Computed values

| Compound | Space group | Functional | Reflectance (450 nm) [%] | Reflectance (550 nm) [%] | Reflectance (633 nm) [%] | Reflectance (650 nm) [%] |
|---|---|---|---|---|---|---|
| orthorhombic Ca₃Zn₂In₉ | Immm | r²SCAN | 71 | 68 | 66 | 66 |
| rhombohedral Ti₂AgC | R-3m | r²SCAN | 37 | 37 | 44 | 49 |